{"compound": "Y3MnFe8", "space_group": "R3m, no. 160", "method": "r2SCAN", "nearest neighbours (Fe–Fe) [Å]": 2.51, "nearest neighbours (Mn–Fe) [Å]": 2.85, "nearest neighbours (Y–Fe) [Å]": 2.86}
{"compound": "IrGa3", "space_group": "Imm2, no. 44", "method": "r2SCAN", "nearest neighbours (Ir–Ga) [Å]": 2.53, "nearest neighbours (Ga–Ga) [Å]": 2.58}
{"compound": "YNiSi3", "space_group": "I4mm, no. 107", "method": "r2SCAN", "nearest neighbours (Ni–Si) [Å]": 2.24, "nearest neighbours (Y–Si) [Å]": 3.02}
{"compound": "Ag4Br5Cl2", "space_group": "P-1", "method": "r2SCAN+rVV10", "nearest neighbours (Ag–Cl) [Å]": 2.44, "nearest neighbours (Ag–Br) [Å]": 2.62}
{"compound": "Sr3In3Sn2", "space_group": "Cmcm, no. 63", "method": "r2SCAN", "nearest neighbours (In–Sn) [Å]": 2.97, "nearest neighbours (Sr–In) [Å]": 3.38, "nearest neighbours (Sr–Sn) [Å]": 3.49}
{"compound": "U2ZrS6", "space_group": "C2/m, no. 12", "method": "r2SCAN+rVV10", "nearest neighbours (Zr–S) [Å]": 2.55, "nearest neighbours (U–S) [Å]": 2.69}
{"compound": "C6H4Cu2N4S2", "space_group": "P21/c", "method": "r2SCAN+rVV10", "nearest neighbours (C–H) [Å]": 1.08, "nearest neighbours (C–N) [Å]": 1.17, "nearest neighbours (C–S) [Å]": 1.65, "nearest neighbours (Cu–N) [Å]": 1.89}
{"compound": "CsPdTe", "space_group": "C2/m, no. 12", "method": "r2SCAN+rVV10", "nearest neighbours (Pd–Te) [Å]": 2.60, "nearest neighbours (Cs–Pd) [Å]": 3.43}
{"compound": "C16H9N3O2S2", "space_group": "P2_1, no. 4", "method": "r2SCAN+rVV10", "nearest neighbours (C–H) [Å]": 1.08, "nearest neighbours (O–N) [Å]": 1.23, "nearest neighbours (C–N) [Å]": 1.32, "nearest neighbours (C–C) [Å]": 1.37, "nearest neighbours (C–S) [Å]": 1.70}
{"compound": "Mo2Co3Ir3", "space_group": "Amm2, no. 38", "method": "r2SCAN", "nearest neighbours (Mo–Ir) [Å]": 2.58, "nearest neighbours (Mo–Co) [Å]": 2.59, "nearest neighbours (Co–Ir) [Å]": 2.61}
{"compound": "Sc3Pd2Au3", "space_group": "P-62m, no. 189", "method": "r2SCAN", "nearest neighbours (Sc–Pd) [Å]": 2.74, "nearest neighbours (Pd–Au) [Å]": 2.82}
{"compound": "Sr2BiAmO6", "space_group": "P2_1/c, no. 14", "method": "r2SCAN", "nearest neighbours (Am–O) [Å]": 2.14, "nearest neighbours (Bi–O) [Å]": 2.31, "nearest neighbours (Sr–O) [Å]": 2.50}
{"compound": "NbNi4Al3", "space_group": "R-3m, no. 166", "method": "r2SCAN", "nearest neighbours (Ni–Al) [Å]": 2.47, "nearest neighbours (Nb–Ni) [Å]": 2.56}
{"compound": "PaInBi2", "space_group": "P4/mmm", "method": "r2SCAN+rVV10", "nearest neighbours (In–Bi) [Å]": 3.29, "nearest neighbours (Pa–Bi) [Å]": 3.29}
{"compound": "SrIr2", "space_group": "P6_3/mmc, no. 194", "method": "r2SCAN", "nearest neighbours (Ir–Ir) [Å]": 2.67, "nearest neighbours (Sr–Ir) [Å]": 3.16}
{"compound": "Fr2In(IO3)6", "space_group": "R-3, no. 148", "method": "r2SCAN", "nearest neighbours (I–O) [Å]": 1.80, "nearest neighbours (In–O) [Å]": 2.14, "nearest neighbours (Fr–O) [Å]": 3.12}